- monoclinic Y3ONS2 (C2/m), C substituting for O: HSE (remark: further charges may be stable) transition level above valence band (+4/+3) 1.18 eV, transition level below conduction band (+4/+3) 2.05 eV, transition level above valence band (+3/-1) 2.10 eV, transition level below conduction band (+3/-1) 1.14 eV, transition level above valence band (-1/-2) 2.63 eV, transition level below conduction band (-1/-2) 0.61 eV
- Na3NdSc2Te6 (C2/m), Zr on Sc's site: r²SCAN+rVV10 with HSE06 band edges (remark: 4f levels left out) transition level above valence band (+1/0) 0.99 eV, transition level below conduction band (+1/0) 0.53 eV, transition level above valence band (0/-1) 1.36 eV, transition level below conduction band (0/-1) 0.16 eV
- monoclinic Bi6HfO16P2 (C2), Nb substituting for Hf: DD-RSH-CAM (remark: further charges may be stable) transition level above valence band (+1/0) 3.63 eV, transition level below conduction band (+1/0) 1.34 eV, transition level above valence band (0/-3) 4.62 eV, transition level below conduction band (0/-3) 0.36 eV
- monoclinic K3BAs2 (C2/c), Fe substituting for K, 8f site, fractional coordinates 0.2, 0.45, 0.98: r²SCAN+rVV10 with HSE06 band edges transition level above valence band (+1/0) 0.41 eV, transition level below conduction band (+1/0) 1.69 eV, transition level above valence band (0/-1) 1.81 eV, transition level below conduction band (0/-1) 0.29 eV
- ferroelectric lithium tantalate, interstitial As atom: DD-RSH-CAM transition level above valence band (+5/+3) 3.59 eV, transition level below conduction band (+5/+3) 3.09 eV, transition level above valence band (+3/-1) 5.11 eV, transition level below conduction band (+3/-1) 1.58 eV, transition level above valence band (-1/-3) 5.29 eV, transition level below conduction band (-1/-3) 1.39 eV
- Ag2Ga2TeSe3 (C2), Ag vacancy: r²SCAN+rVV10 with HSE06 band edges transition level above valence band (0/-1) 0.04 eV, transition level below conduction band (0/-1) 1.33 eV
- rhombohedral SmRbO2 (R-3m), Zr substituting for Sm: r²SCAN with HSE06 band edges (remark: further charges may be stable; 4f levels left out) transition level above valence band (+1/0) 4.65 eV, transition level below conduction band (+1/0) 0.28 eV
- Al2GeSe (I-42d), V on Al's site: HSE transition level above valence band (0/-1) 1.39 eV, transition level below conduction band (0/-1) 0.42 eV
- Na3BP2 (P21/c), Si on P's site, site 4e at 0.0 0.72 0.36: r²SCAN with HSE06 band edges transition level above valence band (0/-1) 1.28 eV, transition level below conduction band (0/-1) 1.33 eV
- amorphous N-Si (42.9 at.% Si, balance N), As substituting for N, averaged over sites: r²SCAN (remark: the same calculation in HSE06 failed its lab check in oxides; a learned potential made the glass) transition level above valence band (+1/0) -0.03 eV, transition level above valence band (0/-1) 2.46 eV
- zinc-blende gallium arsenide, interstitial H atom paired with Zn substituting for Ga: r²SCAN (remark: at or just beyond a band edge in HSE06) transition level above valence band (0/-2) 1.22 eV
- cristobalite-like germanium diselenide (I-42d), F substituting for Se: DD-RSH-CAM transition level above valence band (+1/0) 1.31 eV, transition level below conduction band (+1/0) 1.68 eV, transition level above valence band (0/-1) 1.62 eV, transition level below conduction band (0/-1) 1.38 eV